First-principles data

formula	symmetry	system	theory	remark	result	lab value
Co3H4Mn	Pm-3m, no. 221	-	r²SCAN	-	principal component of the electric field gradient at the manganese site 0.00 ×10²¹ V/m²; principal component of the electric field gradient at the cobalt site -2.05 ×10²¹ V/m²; asymmetry parameter of the electric field gradient at Co 0.00; magnitude of e²qQ/h at the Co site 20.9 MHz; highest-frequency Co NQR line 4.47 MHz	-
Mo2Co3Rh3	Pm	-	r²SCAN	-	magnetization M 0.00 μB/atom	-
InS	Pnnm, no. 58	-	r²SCAN	-	ΔE_f -0.70 eV per atom	formation enthalpy = -138.1 kJ/mol (298.15 K)
1T-Se2Ti	P-3m1, no. 164	As_Ti center, 1 out of 9	r2SCAN-L	doubtful: it includes the strain energy of another functional's geometry	ΔE_sub 3.92 eV	-
zinc-blende AlP	F-43m, no. 216	-	vdW-DF-cx	-	K_0 86 GPa	bulk modulus = 95 GPa
Pd13Si2	P-1, no. 2	(11-2) surface plane	r²SCAN	-	surface energy 1.43 J m⁻²	-
CuGeSiTi	P4/nmm, no. 129	-	SevenNet-l3i5 (machine-learned potential)	-	elastic stiffness coefficient c44 70.20 GPa; Poisson's ratio (Hill) 0.309; longitudinal sound speed in the polycrystalline material 5.829 km s⁻¹; speed of sound (shear waves, polycrystal) 3.064 km s⁻¹; elastic-constant Debye temperature T_D 417.7 K	-
BiGa3(BO3)4	R32	at 300 K	r²SCAN	-	50% quantile of the κ_L-weighted phonon frequency distribution 74 cm-1; 90% quantile of the κ_L-weighted phonon frequency distribution 215 cm-1	-
Cd3F12Rb4Sr	Im-3m, no. 229	-	HSE06	-	computed SOC-corrected band gap 5.76 eV	-
ScSe5	Cmcm, no. 63	-	LDA	-	modulus of rigidity (G) 10 GPa; Young's modulus 28 GPa	-
nevskite (BiSe)	P-3m1, no. 164	-	r2SCAN+rVV10	-	K_0 36 GPa	-
CoMnNbRu	F-43m, no. 216	-	r²SCAN	-	unscreened Drude ħω_p 2.73 eV; energy of the lowest-lying plasmon 9.72 eV; opaque-surface solar absorptance α_sol 43 %; daylight transmittance of a 10 nm film 14 %; mean imaginary part of the interband dielectric function from 800 to 2500 nm 36	-
Hf2PtSe3STe2	Cm	+1% biaxial strain in the (001) plane	rVV10	-	frequency of the lowest Γ-point optical mode (negative values denote imaginary frequencies) 37.42 cm-1	-
hexagonal elpasolite Cs2F6GaNa	-	-	r²SCAN	-	modulus of rigidity (G) 20.1 GPa; Young's modulus 51.7 GPa; Poisson's ratio (μ) 0.28; crystallographic density D_x 4.65 g/cm³; B 39.7 GPa; A^U 0.09	-
Al2GeS	I-42d, no. 122	-	HSE06	-	computed minimum direct energy gap 2.14 eV; computed SOC-corrected band gap 1.76 eV	-
AlRbS2	C2/c, no. 15	-	PBEsol	-	mean atomic volume 27.7 Å³/atom	-